Q: What does PBEsol give for TiTaW2 (Pmmm)?
A: The volume is 16.1 Å³/atom.